DFT results

AuNbI6 (space group P-31c, trigonal) / r²SCAN+rVV10 / conventional cell volume: 549.6 Å³ / number of formula units Z: 2
SbB3O6 (space group C2, monoclinic) / DFT (PBE) / conventional cell volume: 238.0 Å³ / number of atoms in the cell: 20
VFe2B2 (space group Cmmm, orthorhombic) / DFT (r2SCAN) / conventional cell volume: 182.0 Å³ / number of atoms in the cell: 20 / volume per atom: 9.100 Å³
Mg2YPt2 (space group I4/mmm) / MACE-MPA-0 (machine-learned potential) / conventional cell volume: 202.2 Å³ / number of atoms in the cell: 10 / volume per atom: 20.22 Å³